DFT results

[r2SCAN+U] Co2(OH)3Cl (C2/m), evaluated at temperature T = 300 K: frequency at which the normalised accumulated lattice thermal conductivity reaches 50% = 61 1/cm, frequency at which the normalised accumulated lattice thermal conductivity reaches 90% = 140 1/cm
[DFT (r2SCAN)] Sr3N2 (R-3), evaluated at temperature T = 300 K: frequency at which the normalised accumulated lattice thermal conductivity reaches 50% = 48 1/cm, frequency at which the normalised accumulated lattice thermal conductivity reaches 90% = 111 1/cm
[r2SCAN+rVV10] Ba2Ca2BiPO (I4mm), at 600 K: frequency at which the normalised accumulated lattice thermal conductivity reaches 50% = 35 1/cm, frequency at which the normalised accumulated lattice thermal conductivity reaches 90% = 191 1/cm
[DFT (r2SCAN)] Ba3TeO6 (R-3), evaluated at temperature T = 600 K: frequency at which the normalised accumulated lattice thermal conductivity reaches 50% = 36 1/cm, frequency at which the normalised accumulated lattice thermal conductivity reaches 90% = 106 1/cm